According to r²SCAN+rVV10, the potassium uranium selenide KU₂Se₆ [Immm] has an energy above hull of 0.0 meV/atom, a cohesive energy of 4.60 eV/atom, a states at Fermi level of 0.12 per eV per atom, an unenhanced Sommerfeld coefficient of 2.43 mJ/(mol K²), a density of 6.73 g/cm³ and a formation energy with spin-orbit coupling of -1.365 eV/atom. At the PBEsol+DMFT level, Co2Pt2NiAl5 [Amm2] (+1.2% uniaxial strain along [010]) shows an electronic heat capacity coefficient γ of 12.88 mJ/(mol K²). At the PBEsol+DMFT level, WPt2Ni [I4/mmm] shows an electronic heat capacity coefficient γ of 6.604 mJ/(mol K²). At the PBEsol+DMFT level, YPtPdIn [P63mc] shows an electronic heat capacity coefficient γ of 5.468 mJ/(mol K²). According to r²SCAN, intermetallic Hf₃Zr₂Ni₂ [C2/m] has an energy above hull of 33 meV/atom, a cohesive energy of 5.95 eV/atom, a states at Fermi level of 0.80 per eV per atom, an unenhanced Sommerfeld coefficient of 13.23 mJ/(mol K²), a density of 10.33 g/cm³ and a formation energy with spin-orbit coupling of -0.272 eV/atom. At the PET-MAD, harmonic, at constant volume, on a structure that the potential relaxed and DFT didn't level, Ga₂SiTe₅ [Cmc2₁] shows a harmonic heat capacity at 298 K by a learned potential of 189.6 J/(mol K). According to r²SCAN, the barium phosphide BaP₁₀ [Cmc2₁] has an isochoric heat capacity (50 K) of 56 J/(mol K), an isochoric heat capacity (100 K) of 114 J/(mol K), an isochoric heat capacity (200 K) of 196 J/(mol K), an isochoric heat capacity (298 K) of 232 J/(mol K), an isochoric heat capacity (600 K) of 263 J/(mol K) and an isochoric heat capacity (1000 K) of 270 J/(mol K). At the r²SCAN level, intermetallic Sc₅MgAg₄ [P4/mmm] shows an energy above hull of 6 meV/atom, a cohesive energy of 3.55 eV/atom, a states at Fermi level of 0.80 per eV per atom, an unenhanced Sommerfeld coefficient of 18.9 mJ/(mol K²) and a density of 5.49 g/cm³. According to r²SCAN, intermetallic ScNb₂Ru₃ [P4/mmm] has an energy above hull of 30 meV/atom, a cohesive energy of 6.43 eV/atom, a states at Fermi level of 0.56 per eV per atom, an unenhanced Sommerfeld coefficient of 7.86 mJ/(mol K²) and a density of 9.27 g/cm³. According to r²SCAN, intermetallic Zr₂CuAl₃ [P6/mmm] has an energy above hull of 67 meV/atom, a cohesive energy of 4.84 eV/atom, a states at Fermi level of 0.41 per eV per atom, an unenhanced Sommerfeld coefficient of 5.82 mJ/(mol K²) and a density of 5.20 g/cm³. According to r²SCAN, intermetallic MgZr₅Ni₆ [Immm] has an energy above hull of 86 meV/atom, a cohesive energy of 5.17 eV/atom, a states at Fermi level of 0.80 per eV per atom, an unenhanced Sommerfeld coefficient of 22.6 mJ/(mol K²) and a density of 7.12 g/cm³. At the r²SCAN level, intermetallic Co₂RhAl₃ [P4/mmm] shows an energy above hull of 8 meV/atom, a cohesive energy of 5.02 eV/atom, a states at Fermi level of 0.21 per eV per atom, an unenhanced Sommerfeld coefficient of 3.00 mJ/(mol K²) and a density of 6.95 g/cm³. According to r²SCAN, the platinum indium germanide Pt₂InGe₂ [C2/m] has an energy above hull of 109 meV/atom, a cohesive energy of 4.68 eV/atom, a states at Fermi level of 0.23 per eV per atom, an unenhanced Sommerfeld coefficient of 2.65 mJ/(mol K²), a density of 11.64 g/cm³ and a formation energy with spin-orbit coupling of -0.348 eV/atom. At the r²SCAN level, the calcium aluminum arsenide CaAl₂As₂ [R-3m] shows an isochoric heat capacity (50 K) of 27.0 J/(mol K), an isochoric heat capacity (100 K) of 67.0 J/(mol K), an isochoric heat capacity (200 K) of 102.5 J/(mol K), an isochoric heat capacity (298 K) of 113.5 J/(mol K), an isochoric heat capacity (600 K) of 122.0 J/(mol K) and an isochoric heat capacity (1000 K) of 123.5 J/(mol K). At the r²SCAN level, YSr₂GeS₅ [Cmc2₁] shows an energy above hull of 64 meV/atom, a cohesive energy of 4.78 eV/atom, a states at Fermi level of 0.04 per eV per atom, an unenhanced Sommerfeld coefficient of 0.81 mJ/(mol K²) and a density of 3.74 g/cm³. According to r²SCAN, Ti3Pt4Al [Pmma] has an energy above hull of 46 meV/atom, a cohesive energy of 6.03 eV/atom, a states at Fermi level of 0.65 per eV per atom, an unenhanced Sommerfeld coefficient of 12.16 mJ/(mol K²), a density of 12.97 g/cm³ and a formation energy with spin-orbit coupling of -0.973 eV/atom.